Computed values

HSE06 hybrid DFT predicts that KFe$_2$VCl$_8$ (space group No. 2) has a calculated least direct gap of 1.92 eV.
HSE06 hybrid DFT predicts that C$_{10}$H$_{18}$N$_4$O$_4$S$_3$ (space group No. 2) has a calculated least direct gap of 5.04 eV and a calculated band gap with spin-orbit coupling of 4.99 eV.
Experiment gives As2Te3 (monoclinic, C2/m) a band gap of 1.0 eV (0 K). HSE06 hybrid DFT gives As2Te3 (space group P-3c1) a calculated least direct gap of 0.83 eV.
HSE06 hybrid DFT gives β-Cu$_2$P$_2$O$_7$ (space group No. 12) a calculated least direct gap of 4.34 eV.